Simulation summary

Q: What does r2SCAN + SOC give for electrons in Sr6CdSn(BO3)6 [R-3]?
A: The highest power factor over relaxation time (300 K) is 3.1 ×10¹⁰ W/(m K² s), the highest power factor over relaxation time (600 K) is 8.4 ×10¹⁰ W/(m K² s) and the highest power factor over relaxation time (900 K) is 15 ×10¹⁰ W/(m K² s).

Task: estimate the r2SCAN + SOC result for negative charge carriers (e⁻) in V2O5 [Fdd2, No. 43].
Answer: highest power factor over relaxation time (300 K) 14 ×10¹⁰ W/(m K² s), highest power factor over relaxation time (600 K) 21 ×10¹⁰ W/(m K² s) and highest power factor over relaxation time (900 K) 24 ×10¹⁰ W/(m K² s)

Q: What does r2SCAN + SOC give for negative charge carriers (e⁻) in TeF4 [P2_12_12_1, No. 19]?
A: The highest power factor over relaxation time (300 K) is 13 ×10¹⁰ W/(m K² s), the highest power factor over relaxation time (600 K) is 25 ×10¹⁰ W/(m K² s) and the highest power factor over relaxation time (900 K) is 29 ×10¹⁰ W/(m K² s).

Q: What does r2SCAN + SOC give for negative charge carriers (e⁻) in CuGa5S8 [P-42m, No. 111]?
A: The highest power factor over relaxation time (with a coefficient of at least 100 microvolt per K, 300 K) is 2.0 ×10¹⁰ W/(m K² s), the highest power factor over relaxation time (with a coefficient of at least 100 microvolt per K, 600 K) is 15 ×10¹⁰ W/(m K² s) and the highest power factor over relaxation time (with a coefficient of at least 100 microvolt per K, 900 K) is 33 ×10¹⁰ W/(m K² s).

Task: estimate the HSE06 + SOC result for p-type carriers in BiAsS3 [Pnma, No. 62].
Answer: highest power factor over relaxation time (300 K) 17 ×10¹⁰ W/(m K² s), highest power factor over relaxation time (600 K) 27 ×10¹⁰ W/(m K² s) and highest power factor over relaxation time (900 K) 33 ×10¹⁰ W/(m K² s)

Task: estimate the HSE06 + SOC result for electrons in NaClO3 [P213] (remark: The electrons are so heavy that they may hop rather than move in bands, which the calculation assumes).
Answer: highest power factor over relaxation time (300 K) 16 ×10¹⁰ W/(m K² s), highest power factor over relaxation time (600 K) 15 ×10¹⁰ W/(m K² s) and highest power factor over relaxation time (900 K) 15 ×10¹⁰ W/(m K² s)

Q: What does r2SCAN + SOC give for negative charge carriers (e⁻) in K2Se3 [Cmc2_1, No. 36] (remark: The undoped crystal's own electrons and holes change the coefficient by 10 μV/K or more up to 10¹⁸ per cm³ at 900 K, and the second set's often at heavier doping and lower temperature too. Those values hang on the gap, and on giving electrons and holes the same relaxation time. r2SCAN usually makes a gap too narrow. HSE06 gives these bands a gap of 1.49 eV)?
A: The highest power factor over relaxation time (300 K) is 8.0 ×10¹⁰ W/(m K² s), the highest power factor over relaxation time (600 K) is 20 ×10¹⁰ W/(m K² s) and the highest power factor over relaxation time (900 K) is 30 ×10¹⁰ W/(m K² s).

Task: estimate the HSE06 + SOC result for electrons in BiInWO6 [P-31c].
Answer: highest power factor over relaxation time (300 K) 9.8 ×10¹⁰ W/(m K² s), highest power factor over relaxation time (600 K) 25 ×10¹⁰ W/(m K² s) and highest power factor over relaxation time (900 K) 36 ×10¹⁰ W/(m K² s)

Task: estimate the r2SCAN + SOC result for p-type carriers in TlHoSe2 [R-3m, No. 166].
Answer: highest power factor over relaxation time (300 K) 2.4 ×10¹⁰ W/(m K² s), highest power factor over relaxation time (600 K) 6.6 ×10¹⁰ W/(m K² s) and highest power factor over relaxation time (900 K) 12 ×10¹⁰ W/(m K² s)

Task: estimate the r2SCAN + SOC result for negative charge carriers (e⁻) in SnGe3S4 [Pm, No. 6] (remark: The undoped crystal's own electrons and holes change the coefficient by 10 μV/K or more up to 10¹⁸ per cm³ at 900 K, and the second set's often at heavier doping and lower temperature too. Those values hang on the gap, and on giving electrons and holes the same relaxation time. r2SCAN usually makes a gap too narrow. HSE06 gives these bands a gap of 1.45 eV).
Answer: highest power factor over relaxation time (with a coefficient of at least 100 microvolt per K, 300 K) 10 ×10¹⁰ W/(m K² s)

Task: estimate the r2SCAN + SOC result for p-type carriers in K4PdP2S8 [P-1, No. 2].
Answer: highest power factor over relaxation time (300 K) 6.7 ×10¹⁰ W/(m K² s), highest power factor over relaxation time (600 K) 7.9 ×10¹⁰ W/(m K² s) and highest power factor over relaxation time (900 K) 8.0 ×10¹⁰ W/(m K² s)

Q: What does HSE06 + SOC give for p-type carriers in Mg6ZrS8 [Fm-3m, No. 225]?
A: The highest power factor over relaxation time (300 K) is 16 ×10¹⁰ W/(m K² s), the highest power factor over relaxation time (600 K) is 45 ×10¹⁰ W/(m K² s) and the highest power factor over relaxation time (900 K) is 65 ×10¹⁰ W/(m K² s).

Q: What does r2SCAN + SOC give for electrons in Ba2DyBiO6 [Fm-3m]?
A: The highest power factor over relaxation time (300 K) is 11 ×10¹⁰ W/(m K² s), the highest power factor over relaxation time (600 K) is 28 ×10¹⁰ W/(m K² s) and the highest power factor over relaxation time (900 K) is 47 ×10¹⁰ W/(m K² s).

Q: What does r2SCAN + SOC give for negative charge carriers (e⁻) in Zn2SnF6 [P-31m, No. 162]?
A: The highest power factor over relaxation time (with a coefficient of at least 100 microvolt per K, 600 K) is 8.5 ×10¹⁰ W/(m K² s) and the highest power factor over relaxation time (with a coefficient of at least 100 microvolt per K, 900 K) is 18 ×10¹⁰ W/(m K² s).

Q: What does r2SCAN + SOC give for electrons in LaAsTe [Pnma] (remark: The undoped crystal's own electrons and holes change the coefficient by 10 μV/K or more up to 10¹⁸ per cm³ at 300 K, up to 10¹⁹ at 600 K and up to 10²⁰ at 900 K, and the second set's often at heavier doping and lower temperature too. Those values hang on the gap, and on giving electrons and holes the same relaxation time. r2SCAN usually makes a gap too narrow. HSE06 gives these bands a gap of 0.39 eV)?
A: The highest power factor over relaxation time (with a coefficient of at least 100 microvolt per K, 300 K) is 3.6 ×10¹⁰ W/(m K² s) and the highest power factor over relaxation time (with a coefficient of at least 100 microvolt per K, 600 K) is 15 ×10¹⁰ W/(m K² s).

Q: What does r2SCAN + SOC give for electrons in Cs2MgH4 [I4/mmm]?
A: The highest power factor over relaxation time (300 K) is 16 ×10¹⁰ W/(m K² s), the highest power factor over relaxation time (600 K) is 50 ×10¹⁰ W/(m K² s) and the highest power factor over relaxation time (900 K) is 81 ×10¹⁰ W/(m K² s).

Q: What does r2SCAN + SOC give for negative charge carriers (e⁻) in Er2O2Se [P-3m1, No. 164]?
A: The highest power factor over relaxation time (with a coefficient of at least 100 microvolt per K, 300 K) is 7.6 ×10¹⁰ W/(m K² s).

Q: What does r2SCAN + SOC give for p-type carriers in Al(OH)2Br·2H2O [C2/c, No. 15] (remark: The holes are so heavy that they may hop rather than move in bands, which the calculation assumes)?
A: The highest power factor over relaxation time (300 K) is 3.7 ×10¹⁰ W/(m K² s), the highest power factor over relaxation time (600 K) is 4.3 ×10¹⁰ W/(m K² s) and the highest power factor over relaxation time (900 K) is 4.2 ×10¹⁰ W/(m K² s).

Q: What does r2SCAN + SOC give for p-type carriers in PtSeO3 [P2_1/m, No. 11]?
A: The highest power factor over relaxation time (300 K) is 13 ×10¹⁰ W/(m K² s), the highest power factor over relaxation time (600 K) is 23 ×10¹⁰ W/(m K² s) and the highest power factor over relaxation time (900 K) is 24 ×10¹⁰ W/(m K² s).

Q: What does r2SCAN + SOC give for p-type carriers in BeZnSn2As4 [I-42m, No. 121] (remark: The undoped crystal's own electrons and holes change the coefficient by 10 μV/K or more up to 10¹⁸ per cm³ at 600 K and up to 10¹⁹ at 900 K, and the second set's often at heavier doping and lower temperature too. Those values, of which some even have their sign reversed, hang on the gap, and on giving electrons and holes the same relaxation time. r2SCAN usually makes a gap too narrow. HSE06 gives these bands a gap of 0.73 eV)?
A: The highest power factor over relaxation time (with a coefficient of at least 100 microvolt per K, 300 K) is 5.0 ×10¹⁰ W/(m K² s) and the highest power factor over relaxation time (with a coefficient of at least 100 microvolt per K, 600 K) is 26 ×10¹⁰ W/(m K² s).

Task: estimate the r2SCAN + SOC result for negative charge carriers (e⁻) in NaCuTe [P4/nmm, No. 129].
Answer: highest power factor over relaxation time (with a coefficient of at least 100 microvolt per K, 300 K) 1.5 ×10¹⁰ W/(m K² s)

Task: estimate the r2SCAN + SOC result for holes in Ge2P2S6 [Pc].
Answer: highest power factor over relaxation time (300 K) 9.6 ×10¹⁰ W/(m K² s), highest power factor over relaxation time (600 K) 18 ×10¹⁰ W/(m K² s) and highest power factor over relaxation time (900 K) 20 ×10¹⁰ W/(m K² s)

Q: What does r2SCAN + SOC give for p-type carriers in high-temperature monoclinic BiPO4?
A: The highest power factor over relaxation time (with a coefficient of at least 100 microvolt per K, 300 K) is 11 ×10¹⁰ W/(m K² s).

Task: estimate the r2SCAN + SOC result for p-type carriers in MgTi2O2(PO4)2 [P2_1/c, No. 14].
Answer: highest power factor over relaxation time (300 K) 17 ×10¹⁰ W/(m K² s), highest power factor over relaxation time (600 K) 24 ×10¹⁰ W/(m K² s) and highest power factor over relaxation time (900 K) 24 ×10¹⁰ W/(m K² s)

Task: estimate the HSE06 + SOC result for negative charge carriers (e⁻) in Cs2B12H12 [Fm-3, No. 202].
Answer: highest power factor over relaxation time (300 K) 3.1 ×10¹⁰ W/(m K² s), highest power factor over relaxation time (600 K) 8.4 ×10¹⁰ W/(m K² s) and highest power factor over relaxation time (900 K) 14 ×10¹⁰ W/(m K² s)

Task: estimate the r2SCAN + SOC result for p-type carriers in wurtzite-stannite Ag2ZnSiS4.
Answer: highest power factor over relaxation time (with a coefficient of at least 100 microvolt per K, 300 K) 9.1 ×10¹⁰ W/(m K² s)

Q: What does HSE06 + SOC give for p-type carriers in CsYbBr3 [Pm-3m, No. 221] (remark: The holes are so heavy that they may hop rather than move in bands, which the calculation assumes)?
A: The highest power factor over relaxation time (300 K) is 6.5 ×10¹⁰ W/(m K² s), the highest power factor over relaxation time (600 K) is 4.1 ×10¹⁰ W/(m K² s) and the highest power factor over relaxation time (900 K) is 2.8 ×10¹⁰ W/(m K² s).

Q: What does HSE06 + SOC give for negative charge carriers (e⁻) in primitive-mixed CuAu Cu2ZnSnS4?
A: The highest power factor over relaxation time (300 K) is 3.3 ×10¹⁰ W/(m K² s), the highest power factor over relaxation time (600 K) is 9.9 ×10¹⁰ W/(m K² s) and the highest power factor over relaxation time (900 K) is 18 ×10¹⁰ W/(m K² s).

Q: What does r2SCAN + SOC give for p-type carriers in Cu2B2Se3S [C2, No. 5]?
A: The highest power factor over relaxation time (300 K) is 11 ×10¹⁰ W/(m K² s), the highest power factor over relaxation time (600 K) is 31 ×10¹⁰ W/(m K² s) and the highest power factor over relaxation time (900 K) is 47 ×10¹⁰ W/(m K² s).

Q: What does HSE06 + SOC give for negative charge carriers (e⁻) in Ba3WO6 [C2/m, No. 12]?
A: The highest power factor over relaxation time (300 K) is 9.6 ×10¹⁰ W/(m K² s), the highest power factor over relaxation time (600 K) is 28 ×10¹⁰ W/(m K² s) and the highest power factor over relaxation time (900 K) is 42 ×10¹⁰ W/(m K² s).

Task: estimate the r2SCAN + SOC result for electrons in Na3RuH7 [P42/mnm].
Answer: highest power factor over relaxation time (300 K) 9.8 ×10¹⁰ W/(m K² s), highest power factor over relaxation time (600 K) 21 ×10¹⁰ W/(m K² s) and highest power factor over relaxation time (900 K) 32 ×10¹⁰ W/(m K² s)

Q: What does HSE06 + SOC give for negative charge carriers (e⁻) in cubic GeSe?
A: The highest power factor over relaxation time (with a coefficient of at least 100 microvolt per K, 300 K) is 9.4 ×10¹⁰ W/(m K² s) and the highest power factor over relaxation time (with a coefficient of at least 100 microvolt per K, 600 K) is 73 ×10¹⁰ W/(m K² s).